First-principles data

According to r2SCAN+rVV10, CsGaSe2-mC64 has a C11 of 41.1 GPa, a C12 of 22.6 GPa, a C13 of 18.4 GPa, a C22 of 41.1 GPa, a C23 of 18.3 GPa and a C33 of 49.1 GPa.
According to HSE06 + SOC, AgBiSnS3 (silver bismuth tin sulfide) [P21/m] has an intrinsic carrier concentration at 600 K of 9.1e+14 per cm³ and an intrinsic carrier concentration at 900 K of 1e+17 per cm³.
According to DFT (r2SCAN), RbPd2F5 (rubidium palladium fluoride) [Imma] has a vibrational free energy at 50 K of 42 meV/atom, a vibrational free energy at 100 K of 38 meV/atom, a vibrational free energy at 200 K of 20 meV/atom, a vibrational free energy at 298 K of -8 meV/atom, a vibrational free energy at 600 K of -132 meV/atom and a vibrational free energy at 1000 K of -356 meV/atom.
According to DFT (r2SCAN), Mg2ScAl3O8 (magnesium scandium aluminum oxide) [Cm] (remark: without LO-TO splitting) has a top zone-centre optical mode of 789 cm⁻¹.
According to r2SCAN+rVV10, Fr2PuTe3 (francium plutonium telluride) [C2/m] has a volume of 45.4 A^3/atom.
According to r2SCAN + SOC, NaAg2(HF2)F2 [Fmm2] has a VB spin splitting of 0.00 meV and a conduction-band spin splitting of 0.00 meV.
According to DFT (r2SCAN), Ta4FeNi intermetallic [P4/mcc] has a net magnetization of 0.13 μB per atom.
According to r2SCAN+rVV10, Zr(10-10) [P63/mmc]/ZrTe2(0001) [P-3m1], coincidence cell 2 has a separation work of 1.90 J/m2, a smallest cross-interface atomic separation of 2.80 angstrom and a contact potential difference (CPD) of -1.33 eV.